r²SCAN run on CoTaSi (F-43m, cubic) finished: unit cell volume = 174.9 Å³, number of formula units Z = 4
PET-OMat (a learned potential that was trained on PBE), at its own relaxed structure and not DFT's run on A15 Nb3Sn (Pm-3n) finished: unit cell volume = 151.4 Å³, number of formula units Z = 2, volume per atom = 18.92 Å³